Crystal  Space group  Theory  Onset of direct absorption at 1 per μm [eV]  Calculated onset above band gap [eV]  Onset of direct absorption at 10 per μm [eV]  Direct absorption at 589 nm [per μm]  Efficiency of an ideal solar cell 0.5 μm thick by direct absorption [%]
K$_{2}$AtCl  No. 166  r²SCAN+rVV10 shifted to the HSE06 gap  4.04  0.05  5.67  0.00  0.0